Simulation summary

Calculations on rhombohedral CsTl$_2$LaCl$_6$ (R3) with r2SCAN+rVV10 yield an E$_{form}$ of -2.0 eV atom⁻¹.
With vdW-DF2, we obtain for tetragonal Sc$_5$Ru$_4$Ga(110) (P4/mmm) (9.1-Å-thick slab) a density of states within about 0.2 eV of the Fermi energy of 0.821 states/eV per atom.
Calculations on tetragonal ordered MgSe$_{0.5}$S$_{0.5}$ (P4/mmm) with r2SCAN+rVV10 yield a net magnetic moment μ of 0.0 μ_B/atom.
Calculations on CsH2Te (Cmcm) with r2SCAN+rVV10 yield a mean Bader atomic volume of cesium of 40.0 Å^3, a mean Bader atomic volume of hydrogen of 8.6 Å^3 and a mean Bader atomic volume of tellurium of 50.3 Å^3.
With r2SCAN+rVV10, we obtain for monoclinic SrBeI$_4$ (P2$_1$/m) a convex hull distance ΔE$_{hull}$ of 9 meV/atom, an E$_{coh}$ of 3.23 eV atom⁻¹, a density ρ of 4.35 g/cm3 and a ΔE$_f$ with SOC of -1.269 eV atom⁻¹.
With DD-RSH-CAM with spin-orbit coupling, we obtain for tetragonal Ca$_4$Sb$_2$S (I-42d) a calculated DD-RSH-CAM minimum direct gap minus fundamental gap of 0.00 eV.
With Boltzmann equation in r2SCAN+rVV10, we obtain for trigonal Bi$_2$Te (P-3m1) a wave-like tunneling fraction of the lattice thermal conductivity at 300 K from the Boltzmann transport equation with r2SCAN of 6.19 % and a mean relative phonon linewidth at 300 K (dispersion-corrected r2SCAN) of 1.5 %.
With MS2, we obtain for cubic Ta$_3$VC$_4$ (Pm-3m) a density of states within about 0.2 eV of the Fermi energy of 0.427 states/eV per atom.